First-principles data

r2SCAN gives BiTl2FeO6 (R3) (remark: not the ground state) a net moment per formula unit of 5.0 μB. HSE06 gives β-BaB2O4 a net moment per formula unit of 0.00 μB. r2SCAN gives orthorhombic Ru2Rh2Ga3Sn2 (Cmmm) a net moment per formula unit of 0.00 μB. LDA gives monoclinic MoWVSnS8 (Cm) (remark: another spin order may be lower) a net moment per formula unit of 0.78 μB.